With DFT-PBEsol, we obtain for Cs₂AgBiCl₆ double perovskite a conventional cell volume of 1218 Å³ and a number of atoms in the cell of 40.
Calculations on Ba4 O5 Sr1 (I4/m, no. 87) with SCAN+rVV10 yield a volume of the conventional unit cell of 403.8 Å³, a number of formula units Z of 2 and a volume per atom of 20.19 Å³.
With DFT (LDA), we obtain for rock-salt ZrB a conventional cell volume (8 atoms) of 112.4 Å³ and a volume per atom of 14.04 Å³.
With DFT-PBEsol, we obtain for Fe5 Si1 Sn4 (P4/mmm, no. 123) a cell volume V of 137.8 Å³ and a number of formula units Z of 1.
Calculations on Tl2HgGe2Cl6 (P-1) with r²SCAN+rVV10 yield a cell volume of 318.9 Å³ and a number of formula units Z of 1.
With hybrid DFT (HSE06), we obtain for Ti3Se (R-3c) a cell volume V (hexagonal axes, 24 atoms) of 440.4 Å³.
Calculations on Au2 Cr1 In1 O4 (C2/m, no. 12) with DFT-PBEsol (remark: not the ground state) yield a cell volume V (16 atoms) of 209.6 Å³.
With r²SCAN+rVV10, we obtain for Cl5 Na1 Os1 (C2/c, no. 15) a unit-cell volume (28 atoms) of 677.9 Å³.